Calculated properties

Q: What does r2SCAN meta-GGA give for Na2H4O2BrI (Pmm2)?
A: The cell volume V is 173.9 Å³, the number of formula units Z is 1 and the volume per atom is 17.39 Å³.

Q: What does LDA+U give for orthorhombic strontium tin oxide (Sr<sub>2</sub>SnO<sub>4</sub>) (Cmce)?
A: The unit cell volume is 400.0 Å³, the number of atoms in the cell is 28 and the volume per atom is 14.29 Å³.

Task: estimate the PET-OMat-S (machine-learned potential) result for tetragonal intermetallic Ti<sub>2</sub>Co<sub>4</sub>GaAl (I-4m2).
Answer: unit cell volume 399.7 Å³ and number of atoms in the cell 32

Q: What does r2SCAN meta-GGA give for Bi2Sb2SeSTe4 (#8)?
A: The volume of the unit cell is 653.3 Å³ and the number of atoms in the cell is 20.